Computed values

SevenNet-0 (machine-learned potential) predicts that NbV2C2 in R-3m has a volume of the conventional unit cell (hexagonal axes) of 169.8 Å³ and a number of atoms in the cell of 15. PET-OMAD-S (machine-learned potential) gives Ba2Sc2AsP in Imma a volume of the conventional unit cell of 768.1 Å³, a number of formula units Z of 4 and a volume per atom of 32.00 Å³.